Calculated properties

formula	space group	method	result
Ag2Ru2O7	C2/m, no. 12	r²SCAN	calculated lowest direct bandgap 0.42 eV
ordered Mg0.4Cd0.2Zn0.4Te	I-4m2, no. 119	GW (G0W0 from r2SCAN)	calculated lowest direct bandgap 2.70 eV; Z factor at the valence band edge 0.78; renormalisation factor Z at the conduction-band minimum 0.80; calculated Eg (with SOC) 2.45 eV; calculated direct band gap with SOC 2.45 eV
Na2FeNiAs2	P-4m2, no. 115	HSE06	calculated lowest direct bandgap 0.46 eV
Ra3CdNb2O9	P-3m1, no. 164	r²SCAN	calculated lowest direct bandgap 3.57 eV; calculated Eg (with SOC) 3.45 eV
MgB4N4	P-3m1, no. 164	HSE06	calculated lowest direct bandgap 5.02 eV
CsRbOs2O8	C2/m	HSE06	calculated lowest direct bandgap 1.50 eV
Hf(SeO4)2	P-3m1, no. 164	HSE06	calculated lowest direct bandgap 5.90 eV; calculated Eg (with SOC) 5.89 eV; calculated direct band gap with SOC 5.89 eV
CrV3S6	P-1, no. 2	HSE06	calculated lowest direct bandgap 1.13 eV
ordered Sn0.25Ge0.75O2	Cmmm, no. 65	HSE06	calculated lowest direct bandgap 3.27 eV; calculated Eg (with SOC) 3.27 eV
SnBr4·5H2O	C2/c, no. 15	r2SCAN+rVV10	calculated lowest direct bandgap 2.81 eV; calculated Eg (with SOC) 2.75 eV
Y2Hf2O5Se2	I4/mmm, no. 139	r²SCAN	calculated lowest direct bandgap 2.60 eV
LiBaScTe3	Cmcm, no. 63	HSE06	calculated lowest direct bandgap 1.51 eV; calculated Eg (with SOC) 0.99 eV; calculated direct band gap with SOC 1.35 eV